formula & space group & functional & result \\
\hline
ScZrNi$_4$Al$_2$ & P-6m2 & SG4 & volume of the unit cell 114.0 Å³; number of atoms in the cell 8 \\
ordered Mg$_{0.4}$Cd$_{0.6}$S$_{0.2}$Te$_{0.8}$ & Imm2 & DFT-r2SCAN & volume of the unit cell (20 atoms) 644.4 Å³ \\
SiSe$_3$ & C2/m & r²SCAN+rVV10 & volume of the unit cell (16 atoms) 460.6 Å³ \\
ordered Ga$_{0.5}$Al$_{0.5}$N & C2/m & DFT-PBEsol & volume of the unit cell (16 atoms) 186.8 Å³; volume per atom 11.68 Å³ \\
ZnFe$_2$O$_4$ (zinc ferrite) & Imma & DFT-r2SCAN & volume of the unit cell 294.3 Å³; number of atoms in the cell 28 \\
SrInSn$_4$ & Immm & DFT-r2SCAN & volume of the unit cell (12 atoms) 353.9 Å³ \\
Ta (tantalum) & Im-3m & r²SCAN+rVV10 & volume of the unit cell 35.76 Å³; number of atoms in the cell 2 \\
TiNbGe$_2$Si$_2$ & C2 & DFT-HSE06 & volume of the unit cell (12 atoms) 179.8 Å³ \\
BaCaNi$_2$Si$_2$ & P4mm & DFT-r2SCAN & volume of the unit cell 140.4 Å³; number of formula units Z 1 \\
CsAlTe3 & P21/c & r²SCAN+rVV10 & volume of the unit cell (20 atoms) 786.0 Å³ \\
PbRu2HfO6 & P4/mmm & DFT-r2SCAN & volume of the unit cell (Z = 1) 117.3 Å³ \\
Y$_8$FeNi$_7$Bi$_8$ & F-43m & DFT-r2SCAN & volume of the unit cell (96 atoms) 2170 Å³ \\
LiYBr$_4$ & C2/m & r²SCAN+D3(BJ) & volume of the unit cell 351.3 Å³; number of formula units Z 2 \\
Ca2PdCuAl4 & Amm2 & DFT-PBEsol & volume of the unit cell (Z = 2) 303.8 Å³ \\
SiGe & P63/mmc & DFT (LDA) & volume of the unit cell 69.27 Å³; number of formula units Z 2; volume per atom 17.32 Å³ \\
AgC6 & P6/mmm & PET-OMAD-S (machine-learned potential) & volume of the unit cell 91.05 Å³; number of formula units Z 1 \\
rock-salt cesium chloride & Fm-3m & PET-OMAD-S (machine-learned potential) & volume of the unit cell (8 atoms) 327.0 Å³; volume per atom 40.87 Å³ \\
Sc3MgSi & Cmce & DFT-r2SCAN & volume of the unit cell 883.2 Å³; number of formula units Z 8 \\
Y$_2$TiIr$_4$Si$_3$ & P-4m2 & DFT-r2SCAN & volume of the unit cell (10 atoms) 170.2 Å³ \\
SrIrSi$_2$Ge & Fmm2 & DFT-r2SCAN & volume of the unit cell 377.7 Å³; number of formula units Z 4 \\
Li$_4$ClF$_3$ & Pm-3m & DFT-PBEsol & volume of the unit cell (8 atoms) 84.04 Å³ \\
Nb2P5 & Pnma & DFT-r2SCAN & volume of the unit cell 448.3 Å³; number of formula units Z 4; volume per atom 16.01 Å³ \\
MgSrCu$_2$ & P6$_3$/mmc & DFT-PBEsol & volume of the unit cell (8 atoms) 178.2 Å³ \\
Ca$_2$VNi$_2$ & C2/m & DFT-HSE06 & volume of the unit cell (10 atoms) 202.7 Å³ \\
LaYMgO$_4$ & Pnma & DFT-r2SCAN & volume of the unit cell (Z = 4) 366.0 Å³ \\
ZrVFe$_4$Sn$_2$ & P4/mmm & DFT (LDA) & volume of the unit cell (Z = 1) 106.9 Å³ \\
GaAl5P3As3 & Cm & DFT-PBE & volume of the unit cell (Z = 2) 532.0 Å³ \\
PtMg2 & Fm-3m & revPBE & volume of the unit cell 253.2 Å³; number of atoms in the cell 12 \\
Sr(SH)Br & P6$_3$mc & r²SCAN+rVV10 & volume of the unit cell 207.2 Å³; number of atoms in the cell 8 \\
ZrWVN$_2$ & Cc & DFT-PBEsol & volume of the unit cell 230.8 Å³; number of atoms in the cell 20 \\
Ba$_3$CaO$_4$ & Amm2 & DFT-r2SCAN & volume of the unit cell 321.1 Å³; number of formula units Z 2 \\
SrThBi$_2$ & R-3m & r²SCAN+rVV10 & volume of the unit cell (hexagonal axes) 438.4 Å³; number of atoms in the cell 12; volume per atom 36.53 Å³ \\